DFT results

Calculations on La3NpP2N8 [P-3m1] with hybrid DFT (HSE06) yield a calculated Eg (direct) of 1.96 eV.